Computed values

DFT-r2SCAN predicts that CuAu4Zn3 (I4/mmm, No. 139) has an absorption of a small sphere in water (400 to 700 nm) of 23 μm²/μm³ and an absorption of a small sphere in water (700 to 1350 nm) of 0.72 μm²/μm³.

DFT-r2SCAN gives Sc6HfZr5 (C2/m, No. 12) a states at Fermi level with spin-orbit coupling of 1.52 per eV per atom and a cohesive energy with spin-orbit coupling of 4.75 eV/atom.